formula	symmetry	case	theory	mean electron effective mass [m_e]
Ag2OsCl6	R-3, rhombohedral	-	r²SCAN+rVV10	2.50
NaVN2	I-42d, tetragonal	-	DFT (r2SCAN)	1.10
beta-krypton(II) fluoride	-	at p = 1 GPa	HSE06+D3	1.16
RbIn2Sn2Br7	Imm2	-	r²SCAN+rVV10	0.69
Sr2Fe2O5	Pbam	-	r²SCAN+U	5.80
Rb2BaPuO5	Immm, orthorhombic	-	DFT (r2SCAN)	7.10
MgPb4S3Se2	I4/mmm	-	DFT (PBEsol)	0.24
LiCa2AgCl6	R3, rhombohedral	+1% biaxial strain parallel to (0001)	DFT (r2SCAN)	0.52